Simulation summary

amorphous Hf71Y19Si10 oxide | r2SCAN+rVV10 (remark: a learned potential made the glass) | S_vib at T = 300 K: 2.38 k_B per atom | zero-point energy: 70.0 meV per atom
CoPd₃As₂ (Ibam) | r²SCAN | hull distance: 39 meV per atom | atomization energy per atom: 4.08 eV atom⁻¹ | DOS at the Fermi level: 0.38 per eV per atom | Sommerfeld parameter γ from the bare DOS at EF: 5.40 mJ/(mol K²) | ρ: 9.71 g/cc
aluminum niobium oxide glass (Al₀.₈₉Nb₀.₁₁O₁.₆₁) | r2SCAN+rVV10 (remark: a learned potential made the glass) | S_vib at T = 300 K: 1.65 k_B per atom | zero-point energy: 88.9 meV per atom
CaMg₅S₆ (C2/m) | r²SCAN | vib. entropy (50 K): 12 J/(mol K) | vib. entropy (100 K): 72 J/(mol K) | vib. entropy (200 K): 209 J/(mol K) | vib. entropy (298 K): 311 J/(mol K) | vib. entropy (600 K): 509 J/(mol K) | vib. entropy (1000 K): 660 J/(mol K)
Ti₂Cu₃Ga (R-3m), keeping the Sc₂Cu₃Ga lattice | PBEsol+DMFT | linear specific heat coefficient γ: 73.86 mJ/(mol K²)
pyrochlore Lu2V2O7 (Fd-3m) | r2SCAN+U | isochoric heat capacity CV at T = 50 K: 44 J/(mol K) | isochoric heat capacity CV at T = 100 K: 97 J/(mol K) | isochoric heat capacity CV at T = 200 K: 175 J/(mol K) | isochoric heat capacity CV at T = 298 K: 216 J/(mol K) | isochoric heat capacity CV at T = 600 K: 256 J/(mol K) | isochoric heat capacity CV at T = 1000 K: 267 J/(mol K)
TiCrMo2C2N2 (P-3m1), 2 + 2 superlattice | PBEsol+DMFT | linear specific heat coefficient γ: 13.640 mJ/(mol K²)
Fe8Co2Rh (C2/m) | r²SCAN | hull distance: 24 meV per atom | atomization energy per atom: 4.88 eV atom⁻¹ | DOS at the Fermi level: 0.34 per eV per atom | Sommerfeld parameter γ from the bare DOS at EF: 8.8 mJ/(mol K²) | ρ: 8.48 g/cc
LaZr2Co9 (R-3m) | r²SCAN | hull distance: 88 meV per atom | atomization energy per atom: 4.90 eV atom⁻¹ | DOS at the Fermi level: 0.94 per eV per atom | Sommerfeld parameter γ from the bare DOS at EF: 26.5 mJ/(mol K²) | ρ: 8.31 g/cc
La₃Co₂Ge₇ (Cmmm) | r²SCAN | hull distance: 55 meV per atom | atomization energy per atom: 4.63 eV atom⁻¹ | DOS at the Fermi level: 0.56 per eV per atom | Sommerfeld parameter γ from the bare DOS at EF: 15.8 mJ/(mol K²) | ρ: 7.21 g/cc
MgSn2 (Fddd) | r²SCAN | hull distance: 169 meV per atom | atomization energy per atom: 2.71 eV atom⁻¹ | DOS at the Fermi level: 0.43 per eV per atom | Sommerfeld parameter γ from the bare DOS at EF: 3.06 mJ/(mol K²) | ρ: 5.83 g/cc | ΔHf (incl. SOC): 0.042 eV atom⁻¹
PuBi₂ (Cmcm) | r2SCAN+rVV10 | hull distance: 0.0 meV per atom | atomization energy per atom: 3.50 eV atom⁻¹ | DOS at the Fermi level: 0.88 per eV per atom | Sommerfeld parameter γ from the bare DOS at EF: 6.21 mJ/(mol K²) | ρ: 12.4 g/cc | ΔHf (incl. SOC): -0.522 eV atom⁻¹ [observed: PuBi2 (phase not stated): formation enthalpy -126 kJ/mol, or -0.4353 eV/atom (298 K)]
Ag₅In (P-62m) | r²SCAN | hull distance: 0.0 meV per atom | atomization energy per atom: 2.83 eV atom⁻¹ | DOS at the Fermi level: 0.24 per eV per atom | Sommerfeld parameter γ from the bare DOS at EF: 3.42 mJ/(mol K²) | ρ: 10.09 g/cc
double perovskite Sr₂NdBiO₆ | r²SCAN | isochoric heat capacity CV at T = 50 K: 49 J/(mol K) | isochoric heat capacity CV at T = 100 K: 110 J/(mol K) | isochoric heat capacity CV at T = 200 K: 180 J/(mol K) | isochoric heat capacity CV at T = 298 K: 210 J/(mol K) | isochoric heat capacity CV at T = 600 K: 238 J/(mol K) | isochoric heat capacity CV at T = 1000 K: 245 J/(mol K)
PtB (P-3m1) | GGA-PBEsol | softest optical mode frequency at q = 0 (negative if unstable): 77.19 1/cm | average linear thermal expansion coefficient at 300 K: 6.438 ppm/°C | basal-plane linear expansion coefficient α⊥ at 300 K: 7.359 ppm/°C | linear thermal expansivity along c at 300 K: 4.597 ppm/°C | Grüneisen coefficient at a temperature of 300 K: 1.580 | Cp at 300 K: 38.18 J/(mol K)
HfZr2Co3 (P-3m1) | PBEsol+DMFT | linear specific heat coefficient γ: 23.580 mJ/(mol K²)
V5MnFe4 (P4/mmm) | PBEsol+DMFT | linear specific heat coefficient γ: 94.90 mJ/(mol K²)
TiCoAs (Pnma), (010) surface, 3.7 Å film | PBEsol+DMFT | linear specific heat coefficient γ: 12.804 mJ/(mol K²)
InAl₄P₅ (I-4) | GGA-PBEsol | softest optical mode frequency at q = 0 (negative if unstable): 106.2 1/cm | average linear thermal expansion coefficient at 300 K: 3.058 ppm/°C | Grüneisen coefficient at a temperature of 300 K: 0.463 | Cp at 300 K: 210.7 J/(mol K) | S(298.15 K): 233.3 J/(mol K)
ZnB₂O₄ (C2/c) | r²SCAN | vib. entropy (50 K): 4.2 J/(mol K) | vib. entropy (100 K): 16.8 J/(mol K) | vib. entropy (200 K): 47.6 J/(mol K) | vib. entropy (298 K): 79.8 J/(mol K) | vib. entropy (600 K): 164.5 J/(mol K) | vib. entropy (1000 K): 242.9 J/(mol K)
HfRh₆SiP₃ (P-6) | r²SCAN | hull distance: 53 meV per atom | atomization energy per atom: 5.81 eV atom⁻¹ | DOS at the Fermi level: 0.30 per eV per atom | Sommerfeld parameter γ from the bare DOS at EF: 7.7 mJ/(mol K²) | ρ: 9.82 g/cc | ΔHf (incl. SOC): -0.917 eV atom⁻¹
Co₂Cu₃ (C2/m) | PBEsol+DMFT | linear specific heat coefficient γ: 57.80 mJ/(mol K²)
Bi₂TeSe₂ (R3m) | r2SCAN+rVV10 | isochoric heat capacity CV at T = 50 K: 71.0 J/(mol K) | isochoric heat capacity CV at T = 100 K: 105.5 J/(mol K) | isochoric heat capacity CV at T = 200 K: 119.5 J/(mol K) | isochoric heat capacity CV at T = 298 K: 122.0 J/(mol K) | isochoric heat capacity CV at T = 600 K: 124.0 J/(mol K) | isochoric heat capacity CV at T = 1000 K: 124.5 J/(mol K)
TiIr (Cmmm) | PBEsol+DMFT | linear specific heat coefficient γ: 3.804 mJ/(mol K²)